Calculated properties

Crystal, Space group, Case, Theory, Result, experimental value
PtTe, No. 131, -, GGA-PBEsol, second-order elastic constant C33 212.2 GPa; second-order elastic constant C44 9.81 GPa; maximum phonon frequency at Γ (simulation cell) 217.3 cm-1; Voigt-Reuss-Hill Poisson ratio ν_VRH 0.423; longitudinal wave velocity of the polycrystalline aggregate 3.379 km s⁻¹; isotropic aggregate VS 1.231 km s⁻¹, -
VWC, I-4m2, -, GGA-PBEsol, second-order elastic constant C33 283.7 GPa; second-order elastic constant C44 128.7 GPa; direction-averaged ωp 3.866 eV; free-carrier plasma energy in the ab plane 4.466 eV; Drude plasma energy ħω_p along the c axis 2.227 eV; ρ0λ averaged over transport directions 11.12 10⁻¹⁶ Ω m², -
ordered Ge₀.₅Si₀.₅O₂, No. 82, -, GGA-PBEsol, second-order elastic constant C33 63.26 GPa; second-order elastic constant C44 21.40 GPa; Voigt-Reuss-Hill Poisson ratio ν_VRH 0.157; longitudinal wave velocity of the polycrystalline aggregate 4.395 km s⁻¹; isotropic aggregate VS 2.803 km s⁻¹; elastic Debye temperature θD 368.1 K, -
ScAlN2, P4/mmm, -, GGA-PBEsol, second-order elastic constant C33 404.7 GPa; second-order elastic constant C44 201.4 GPa; Voigt-Reuss-Hill Poisson ratio ν_VRH 0.190; longitudinal wave velocity of the polycrystalline aggregate 10.54 km s⁻¹; isotropic aggregate VS 6.527 km s⁻¹; elastic Debye temperature θD 996.3 K, -
Hf3TiN4, P4/mmm, -, GGA-PBEsol, second-order elastic constant C33 617.7 GPa; second-order elastic constant C44 131.4 GPa; Voigt-Reuss-Hill Poisson ratio ν_VRH 0.247; longitudinal wave velocity of the polycrystalline aggregate 6.530 km s⁻¹; isotropic aggregate VS 3.785 km s⁻¹; elastic Debye temperature θD 563.2 K, -
TiVMoC2, R3m, -, GGA-PBEsol, second-order elastic constant C33 455.9 GPa; second-order elastic constant C44 112.5 GPa; direction-averaged ωp 4.165 eV; free-carrier plasma energy in the ab plane 4.156 eV; Drude plasma energy ħω_p along the c axis 4.182 eV; ρ0λ averaged over transport directions 13.59 10⁻¹⁶ Ω m², -
hcp Y, P63/mmc, -, GGA-PBE, second-order elastic constant C33 80.14 GPa; second-order elastic constant C44 24.62 GPa; Voigt-Reuss-Hill Poisson ratio ν_VRH 0.245; longitudinal wave velocity of the polycrystalline aggregate 4.126 km s⁻¹; isotropic aggregate VS 2.397 km s⁻¹; elastic Debye temperature θD 246.7 K, "C33 76.9 GPa (hexagonal, single crystal, 298 K, adiabatic), C44 24.31 GPa (hcp, single crystal, 300 K, adiabatic), Poisson's ratio 0.27 (α), longitudinal speed of sound 4280 m/s (α), transverse speed of sound 2.42 km/s (α), Debye temperature 256 K (low temperature)"
CuAu-type In₀.₅Ga₀.₅P, -, -1.5% biaxial strain in the (001) plane, GGA-PBEsol, second-order elastic constant C33 125.6 GPa; second-order elastic constant C44 52.27 GPa; strain-induced change in total energy 3.998 meV/atom; average in-plane stress (tensile positive) -1.793 GPa; Voigt-Reuss-Hill Poisson ratio ν_VRH 0.285; longitudinal wave velocity of the polycrystalline aggregate 5.412 km s⁻¹, -